Computed values

Calculations on F$_{6}$MnRe (R$\bar{3}$) with r²SCAN+rVV10 yield a shear modulus G of 21 GPa and an E of 52 GPa. Calculations on inverse spinel Fe$_{2}$MgO$_{4}$ (Imma) with r²SCAN0 yield a spin magnetic moment of Fe of 4.07 μ_B. Experimentally, Fe2MgO4 (spinel, Fd-3m) has an ordered moment of 3.89 μB (for Fe, Fe3+ on tetrahedral A site, 14 mol% Mg on A sites, neutron diffraction). With r2SCAN meta-GGA, we obtain for AlGeTc (P4/nmm) a K$_{0}$ of 188 GPa. With r²SCAN+rVV10, we obtain for Ba(SCN)Cl·H$_{2}$O (Pnma) a K$_{0}$ of 29 GPa.